DFT results

With r²SCAN, we obtain for SrMg11Au (C2/m, #12) a bare Drude plasma energy of 4.85 eV, a minimum principal-axis bare plasma energy ħω_p,min of 4.63 eV, a lowest plasmon frequency of 10.39 eV, a −Re(ε)/Im(ε) at a wavelength of 633 nm of 1.4, an absorptance averaged over the solar spectrum in the opaque limit of 19 % and a luminous transmittance of a 10 nm thick film of 25 %. Calculations on La4PtAsTe2 (P2/m, #10) with r2SCAN+rVV10 yield a bare Drude plasma energy of 2.26 eV, a minimum principal-axis bare plasma energy ħω_p,min of 1.74 eV, a lowest plasmon frequency of 13.57 eV, an absorptance averaged over the solar spectrum in the opaque limit of 66 %, a luminous transmittance of a 10 nm thick film of 56 % and a width of the photon-energy range with hyperbolic dispersion of 0.00 eV. Calculations on Mn2NiIn (F-43m, #216) with r²SCAN yield a bare Drude plasma energy of 4.42 eV, a lowest plasmon frequency of 13.39 eV, an absorptance averaged over the solar spectrum in the opaque limit of 47 %, a luminous transmittance of a 10 nm thick film of 32 % and a ⟨ε2^inter⟩ (800–2500 nm) of 25. Calculations on MgTiIrPt (F-43m, #216) with r²SCAN yield a bare Drude plasma energy of 4.97 eV, a lowest plasmon frequency of 16.97 eV, a −Re(ε)/Im(ε) at a wavelength of 633 nm of 0.00, an absorptance averaged over the solar spectrum in the opaque limit of 44 %, a luminous transmittance of a 10 nm thick film of 29 % and a ⟨ε2^inter⟩ (800–2500 nm) of 32. Calculations on Ra4PoI5 (Immm) with r2SCAN+rVV10 yield a bare Drude plasma energy of 1.75 eV, a minimum principal-axis bare plasma energy ħω_p,min of 0.71 eV, a lowest plasmon frequency of 0.99 eV, a threshold photon energy ħω_ib for interband absorption of 0.94 eV, an energy width of the transparent range above the plasmon of 0.00 eV and an absorptance averaged over the solar spectrum in the opaque limit of 83 %. Calculations on Mg2Rh6C (Fm-3m, #225) with r²SCAN yield a bare Drude plasma energy of 4.73 eV, a lowest plasmon frequency of 16.90 eV, a −Re(ε)/Im(ε) at a wavelength of 633 nm of 0.90, an absorptance averaged over the solar spectrum in the opaque limit of 30 %, a luminous transmittance of a 10 nm thick film of 30 % and a ⟨ε2^inter⟩ (800–2500 nm) of 64. Calculations on Hf2GeSb (P63/mmc) with r²SCAN yield a bare Drude plasma energy of 3.89 eV, a minimum principal-axis bare plasma energy ħω_p,min of 2.28 eV, a lowest plasmon frequency of 17.78 eV, an absorptance averaged over the solar spectrum in the opaque limit of 53 %, a luminous transmittance of a 10 nm thick film of 23 % and a width of the photon-energy range with hyperbolic dispersion of 0.18 eV. With r²SCAN, we obtain for Zr4InPN2 (P-6m2, #187) a bare Drude plasma energy of 3.01 eV, a minimum principal-axis bare plasma energy ħω_p,min of 2.80 eV, a lowest plasmon frequency of 15.93 eV, an absorptance averaged over the solar spectrum in the opaque limit of 44 %, a luminous transmittance of a 10 nm thick film of 23 % and a width of the photon-energy range with hyperbolic dispersion of 0.00 eV. Calculations on DyPo (Fm-3m) with r2SCAN+rVV10 yield a bare Drude plasma energy of 5.57 eV, a lowest plasmon frequency of 13.51 eV, a −Re(ε)/Im(ε) at a wavelength of 633 nm of 0.35, an absorptance averaged over the solar spectrum in the opaque limit of 47 %, a luminous transmittance of a 10 nm thick film of 72 % and a ⟨ε2^inter⟩ (800–2500 nm) of 5.2. With r²SCAN, we obtain for Sc2Ir2Ga3Ge (Cm, #8) a bare Drude plasma energy of 4.33 eV, a minimum principal-axis bare plasma energy ħω_p,min of 3.65 eV, a lowest plasmon frequency of 17.97 eV, a −Re(ε)/Im(ε) at a wavelength of 633 nm of 0.15, an absorptance averaged over the solar spectrum in the opaque limit of 44 % and a luminous transmittance of a 10 nm thick film of 30 %. With r²SCAN, we obtain for MoAs2 (C2/m, #12) a bare Drude plasma energy of 2.79 eV, a minimum principal-axis bare plasma energy ħω_p,min of 1.93 eV, a lowest plasmon frequency of 22.15 eV, an absorptance averaged over the solar spectrum in the opaque limit of 52 %, a luminous transmittance of a 10 nm thick film of 24 % and a width of the photon-energy range with hyperbolic dispersion of 0.00 eV. Calculations on ScMgBi2 (R3m, #160) with r2SCAN+rVV10 yield a bare Drude plasma energy of 4.38 eV, a minimum principal-axis bare plasma energy ħω_p,min of 3.44 eV, a lowest plasmon frequency of 14.61 eV, an absorptance averaged over the solar spectrum in the opaque limit of 52 %, a luminous transmittance of a 10 nm thick film of 28 % and a width of the photon-energy range with hyperbolic dispersion of 0.00 eV. Calculations on MgAu5Ge (P4/mmm, #123) with r²SCAN yield a bare Drude plasma energy of 7.69 eV, a minimum principal-axis bare plasma energy ħω_p,min of 7.36 eV, a −Re(ε)/Im(ε) at a wavelength of 633 nm of 1.6, an absorptance averaged over the solar spectrum in the opaque limit of 21 %, a luminous transmittance of a 10 nm thick film of 31 % and a width of the photon-energy range with hyperbolic dispersion of 0.00 eV. Calculations on Ba4In6Bi7 (Im-3m) with r2SCAN+rVV10 yield a bare Drude plasma energy of 2.97 eV, a lowest plasmon frequency of 10.63 eV, a −Re(ε)/Im(ε) at a wavelength of 633 nm of 0.17, an absorptance averaged over the solar spectrum in the opaque limit of 36 %, a luminous transmittance of a 10 nm thick film of 20 % and a ⟨ε2^inter⟩ (800–2500 nm) of 51. Calculations on Y2InAs (R-3m, #166) with r2SCAN+rVV10 yield a bare Drude plasma energy of 3.99 eV, a minimum principal-axis bare plasma energy ħω_p,min of 3.25 eV, a lowest plasmon frequency of 13.98 eV, an absorptance averaged over the solar spectrum in the opaque limit of 55 %, a luminous transmittance of a 10 nm thick film of 34 % and a width of the photon-energy range with hyperbolic dispersion of 0.00 eV. With r²SCAN, we obtain for La2PdGa7 (P-4m2) a bare Drude plasma energy of 3.47 eV, a minimum principal-axis bare plasma energy ħω_p,min of 2.47 eV, a lowest plasmon frequency of 13.44 eV, a −Re(ε)/Im(ε) at a wavelength of 633 nm of 0.24, an absorptance averaged over the solar spectrum in the opaque limit of 37 % and a luminous transmittance of a 10 nm thick film of 17 %.